DFT results

Compound, Symmetry, Functional, Unit cell volume [Å³], Number of formula units Z
C7Ge, P-6m2, PBE+D3(BJ), 86.99, 1